DFT (PBEsol) run on MgHgSeTe [Pmm2] finished: unit cell volume (4 atoms) = 122.4 Å³
DFT (PBEsol) run on Al₂In₂N₃As [Cmm2] finished: cell volume V = 245.5 Å³, number of formula units Z = 2
DFT (PBE) run on PbSi₂C₃ [P3m1] finished: unit cell volume (12 atoms) = 156.1 Å³
r2SCAN+rVV10 run on ZrIn₂Br₂Cl₄ [C2/m] finished: volume of the unit cell = 518.4 Å³, number of formula units Z = 2, volume per atom = 28.80 Å³
r2SCAN meta-GGA run on Nb₃Bi₂BaKO₁₂ [Cm] finished: unit cell volume = 530.9 Å³, number of atoms in the cell = 38, volume per atom = 13.97 Å³
MACE-MPA-0 (machine-learned potential) run on NbVO₂Se₂ [Cmmm] finished: conventional cell volume (12 atoms) = 204.5 Å³
MS-PBEl run on HfRu2As2 [I4/mmm] finished: cell volume V = 162.4 Å³, number of formula units Z = 2, volume per atom = 16.24 Å³
r2SCAN meta-GGA run on Sn₂CdTe₂Se [C2] finished: conventional cell volume (Z = 4) = 705.7 Å³, volume per atom = 29.40 Å³
r2SCAN meta-GGA run on scotlandite (lead(II) sulfite) finished: unit cell volume = 147.4 Å³, number of atoms in the cell = 10
BEEF-vdW run on ScFr₃F₆ [I4/m] finished: unit cell volume = 504.2 Å³, number of formula units Z = 2, volume per atom = 25.21 Å³
revPBE run on ZnCdTeSe [Pmm2] finished: cell volume V = 121.2 Å³, number of formula units Z = 1
SevenNet-0 (machine-learned potential) run on Pd₂NdSi₂ [I4/mmm] finished: unit-cell volume (10 atoms) = 179.7 Å³
DFT (PBEsol) run on Al₆Cu₆Ti [Immm] finished: unit cell volume (26 atoms) = 348.7 Å³, volume per atom = 13.41 Å³
r2SCAN meta-GGA run on HfNbAg2Ge4 [Imma] finished: unit cell volume = 551.6 Å³, number of atoms in the cell = 32
r2SCAN meta-GGA run on Mg5FeRh6 [Immm] finished: volume of the unit cell (24 atoms) = 346.8 Å³
DFT (PBEsol) run on Rb₂AsPSe₆ [Imm2] finished: unit cell volume = 599.6 Å³, number of formula units Z = 2, volume per atom = 29.98 Å³